First-principles data

Crystal; Symmetry; Method; Remark; Result
FeCa3Ge2O8; C2/c; r2SCAN; another spin order may be lower; net magnetic moment 4.00 μB/formula unit
LaNa3OBr4; P4/nmm; r2SCAN; -; net moment 0.00 μB/formula unit